Computed values

formula; symmetry; case; method; result
InZrCu4; #216; -; HSE; min. optical phonon freq. at Γ (imag. as negative) 97.68 1/cm
SrLaAgSe2S; Cmcm; Fe on La's site; r2SCAN+rVV10 with HSE06 band edges; "trap level Et − Ev (+1/0) 0.36 eV; trap depth Ec − Et (+1/0) 1.95 eV; trap level Et − Ev (0/−1) 1.17 eV; trap depth Ec − Et (0/−1) 1.14 eV; trap level Et − Ev (−1/−2) 2.25 eV; trap depth Ec − Et (−1/−2) 0.06 eV"
YRuP; #189; -; r²SCAN; "shear elastic modulus 85.2 GPa; elastic modulus (E) 216 GPa; negative ratio of transverse to axial strain 0.27; ρ 7.20 g/cm³; bulk modulus 154 GPa; universal anisotropic index 0.07"
monoclinic BiScO3; -; -; GW (G0W0 from r2SCAN); calculated band gap Eg 4.24 eV
K3H5P4O14; #15; -; r²SCAN; "hull distance 0.0 meV/atom; atomisation energy per atom 4.65 eV atom⁻¹; ρ 2.39 g/cm³"
C18H15BrNO3P; P-1; -; r2SCAN+rVV10; "electron effective mass for density of states calculations 6.9 m_e; NC (300 K) 4.6e+20 per cm³; energy separation to the next conduction band 0.01 eV; effective mass of holes 34 m_e; m*_DOS,h 9.4 m_e; valence band effective density of states Nv at 300 K 7.2e+20 per cm³"
Pd2AgSn2; #164; -; r²SCAN; bulk modulus K 107 GPa
Sc2OSe2; C2/m; -; r2SCAN + SOC; "intrinsic S(900 K) along the σ_max axis 206 μV K⁻¹; undoped Seebeck coefficient along the second-best conducting direction at 900 K -359 μV K⁻¹; undoped Seebeck coefficient along the third-best conducting direction at 900 K 563 μV K⁻¹"